Simulation summary

According to r2SCAN + SOC, Mn2TiB4 (Immm, #71) has an anisotropy constant K of 0.63 MJ/m³, an E_MCA of 0.12 meV per magnetic atom, a μ₀H_a of 1.7 T, a hardness parameter κ of 0.98, a theoretical limit of the magnetic energy product (BH)_max of 163 kJ/m³ and a spin part of the magnetisation of 0.91 T. According to r2SCAN + SOC, RuVSc (Cmcm, #63) has an anisotropy constant K of 0.059 MJ/m³ and an E_MCA of 0.018 meV per magnetic atom. According to r2SCAN + SOC, Ir3Fe2 (R-3m, #166) has an anisotropy constant K of 12.7 MJ/m³ and an E_MCA of 2.7 meV per magnetic atom. According to r2SCAN + SOC, Pt3Ni (Pmm2, #25) has an anisotropy constant K of 2.02 MJ/m³, an E_MCA of 0.73 meV per magnetic atom, a μ₀H_a of 14 T, a hardness parameter κ of 4.28, a theoretical limit of the magnetic energy product (BH)_max of 28 kJ/m³ and a spin part of the magnetisation of 0.37 T.